TiMnIr2 (space group Fm-3m) | DFT (r2SCAN) | energy of formation -0.78 eV per atom
Pd8Zn2Al (space group C2/m) | DFT (r2SCAN) | bulk modulus 171 GPa
tetragonal CsAuBr3 perovskite (space group I4/mmm) | r2SCAN+rVV10 | vibrational free energy (50 K) 14 meV/atom | vibrational free energy (100 K) 3 meV/atom | vibrational free energy (200 K) -34 meV/atom | vibrational free energy (298 K) -82 meV/atom | vibrational free energy (600 K) -275 meV/atom | vibrational free energy (1000 K) -591 meV/atom
potassium gadolinium telluride KGdTe₂ (space group #166), 155Gd Mössbauer spectrum | r2SCAN+rVV10 | isomer shift against a source in SmPd3 (Gd) 0.54 mm/s | quadrupole coupling (Gd) 0.24 mm/s | field gradient Vzz (Gd) 0.54 ×10²¹ V/m² | field gradient's asymmetry (Gd) 0.13
La3Mg3TlIn2 (space group P-62m) | DFT (r2SCAN) | interband ε2 (3 eV) 9.5 | interband ε2 (5 eV) 5.8
lithium copper silicide LiCu₂Si (space group #225) | r2SCAN+rVV10 | density of states within about 0.2 eV of the Fermi level 0.214 states/eV per atom | mean Fermi velocity 11.05 10⁵ m/s
hafnium titanium nitride Hf₂TiN (space group #71), B interstitial | DFT (r2SCAN) | binding energy of one added B atom 0.83 eV | volume that one added B atom takes up 7.0 Å³ | change of the cell's net moment with one B atom added 0.00 μB
intermetallic Mg₃Au₈ (space group #12) | DFT (r2SCAN) | bulk modulus 123 GPa
scandium tin antimonide Sc₅Sn₂Sb (space group #140) | DFT (r2SCAN) | field gradient Vzz (Sn) 10.5 ×10²¹ V/m² | field gradient's asymmetry (Sn) 0.60 | field gradient Vzz (Sb) 1.38 ×10²¹ V/m² | field gradient's asymmetry (Sb) 0.00 | quadrupole coupling size (Sb) 18.1 MHz | highest NQR line (Sb) 5.42 MHz
MnBPb (space group #11) | hybrid DFT (HSE06) | density of states within about 0.2 eV of the Fermi level 0.346 states/eV per atom | spin polarisation near the Fermi level -16.66 % | largest spin moment on one atom 4.118 μB
Sc3GeS2 (space group Immm) | DFT (r2SCAN) | volume 18.8 Å³ per atom
Sr3Pd2Pt7 (space group R-3m) | DFT (r2SCAN) | states at Fermi level with spin-orbit coupling 0.52 per eV per atom
SrZnOSe (space group #186), 300 K | DFT (r2SCAN) | frequency below which heat is carried (50%) 64 cm-1 | frequency below which heat is carried (90%) 144 cm-1
α-quartz silica, Mg–F complex (Mg_Si–F_O) | DFT (r2SCAN) | binding energy (positive if they attract) (F_O(+1) + Mg_Si(-1) → F_O–Mg_Si(0)) 3.01 eV | binding energy (positive if they attract) (F_O(+1) + Mg_Si(-2) → F_O–Mg_Si(-1)) 4.08 eV
ScZrPSe (space group #160) | DFT (r2SCAN) | volume 19.7 Å³ per atom
Y8NiCu2 (space group C2/m) | DFT (r2SCAN) | states at the Fermi level per eV per atom of its element (Y 4d) 0.77 | states at the Fermi level per eV per atom of its element (Ni 3d) 0.39 | states at the Fermi level per eV per atom of its element (Cu 3d) 0.076
magnesium iridium palladium germanide Mg₄IrPdGe₂ (space group #187) | DFT (r2SCAN) | states at Fermi level with spin-orbit coupling 0.17 per eV per atom
americium arsenate (space group #88) | DFT (r2SCAN) | rms displacement along one axis at 0 K (Am) 0.028 Å | rms displacement along one axis at 0 K (As) 0.033 Å | rms displacement along one axis at 0 K (O) 0.056 Å
intermetallic TaV₂W₃Mo₆ (space group #65) | DFT (r2SCAN) | calculated band gap with spin-orbit coupling 0.00 eV
lanthanum germanide La₄Ge₃ (space group #220) | r2SCAN + spin-orbit coupling (remark: The undoped crystal's own electrons and holes change the coefficient by 10 μV/K or more up to 10¹⁹ per cm³ at 300 K, up to 10²⁰ at 600 K and up to 10²⁰ at 900 K, and the second set's often at heavier doping and lower temperature too. Those values, of which some even have their sign reversed, hang on the overlap, and on giving electrons and holes the same relaxation time. r2SCAN can close a real gap. HSE06 gives these bands no gap) | undoped Seebeck coefficient (300 K) -6 μV/K | undoped Seebeck coefficient (600 K) 38 μV/K | undoped Seebeck coefficient (900 K) 41 μV/K
SrPaUS6 (space group P-31c) | hybrid DFT (HSE06) | calculated band gap 2.43 eV
Sb₂SeS₂ (space group #166) | r2SCAN+rVV10 | energy above hull 76 meV/atom | cohesive energy 3.12 eV/atom | density 5.07 g/cm³ | formation energy with spin-orbit coupling -0.222 eV/atom
KAs4O6I (space group P6/mmm) | r2SCAN+rVV10 | bulk modulus 44 GPa
C16H18ClNO3 (space group P-1) | r2SCAN+rVV10 shifted to the HSE06 gap | refractive index at long wavelengths 1.92 | electronic permittivity 3.70 | refractive index at 589 nm 2.63 | birefringence at long wavelengths 0.776 | birefringence at 589 nm 2.143 | onset of direct absorption at 1 per μm 2.20 eV